Simulation summary

| Compound | Symmetry | Functional | Resistivity–mean free path product along the worst axis [×10⁻¹⁶ Ω m²] |
|---|---|---|---|
| TiMnAl6 | No. 123 | r2SCAN meta-GGA | 103 |